At the PBEsol level, HfZr3O8 (space group R-3m) shows a unit cell volume (hexagonal axes) of 387.7 Å³ and a number of formula units Z of 3.